When Pb9Rb4 (space group P21/m) is calculated with DFT-HSE06, the calculated band gap is 0.60 eV.